Computed values

CoPt8 in I4/mmm
functional: GGA-PBEsol
compression modulus: 279 GPa

Sn2Pb2CGe3 in Pmm2
functional: PET-OMat-S (machine-learned potential)
compression modulus: 48 GPa

MnRh5Au2 in I4/mmm
functional: GGA-PBEsol
remark: not the ground state
compression modulus: 233 GPa

BaY2Mo4O16 in C2/c
functional: r2SCAN+rVV10
compression modulus: 65 GPa